{"formula": "CuAuB2S4", "sg": "P1", "xc": "PBEsol", "cell volume [Å³]": 130.3, "number of atoms in the cell": 8, "volume per atom [Å³]": 16.28}
{"formula": "Cs2ZnGe3Te8", "sg": "P2_12_12_1", "xc": "revPBE+D3", "volume of the unit cell (56 atoms) [Å³]": 1936, "volume per atom [Å³]": 34.58}
{"formula": "Ba2Cu2HfSeS4", "sg": "C2/m", "xc": "HISS", "unit cell volume [Å³]": 465.6, "number of formula units Z": 2}
{"formula": "Ni3Pd2Ag3", "sg": "C2", "xc": "MACE-MPA-0 (machine-learned potential)", "cell volume (Z = 2) [Å³]": 235.7}